Formula & Space group & Theory & Unit cell volume (hexagonal axes) [Å³] & Number of formula units Z \\
\hline
rhombohedral SnZn$_5$ & R32 & PET-MAD-S 1.6 (machine-learned potential) & 318.8 & 3 \\